Simulation summary

crystal  space group  theory  result
In2S2Te  I4/mmm  GGA-PBE  volume of the conventional unit cell 243.6 Å³; number of atoms in the cell 10; volume per atom 24.36 Å³
rubidium potassium gold oxide (RbK2AuO)  P4/mmm  GGA-PBE  volume of the conventional unit cell 161.5 Å³; number of formula units Z 1; volume per atom 32.29 Å³
strontium zirconium lead oxide (Sr2ZrPbO6)  Fm-3m  GGA-PBEsol  volume of the conventional unit cell 578.5 Å³; number of atoms in the cell 40; volume per atom 14.46 Å³
MgTi3Ir4  R-3m  r2SCAN meta-GGA  volume of the conventional unit cell (hexagonal axes, Z = 3) 357.4 Å³; volume per atom 14.89 Å³
L12 Ti3Al  Pm-3m  r2SCAN meta-GGA  volume of the conventional unit cell (Z = 1) 66.36 Å³
bismuth niobium oxide (BiNbO4)  Cmmm  PET-MAD-S 1.6 (machine-learned potential)  volume of the conventional unit cell (Z = 2) 169.1 Å³
ordered Ba1.5Sr0.5S3  Imm2  PBEsol+D3(BJ)  volume of the conventional unit cell (20 atoms) 514.7 Å³; volume per atom 25.74 Å³
Ag8WSb7S8  Cm  r²SCAN+rVV10  volume of the conventional unit cell 1254 Å³; number of formula units Z 2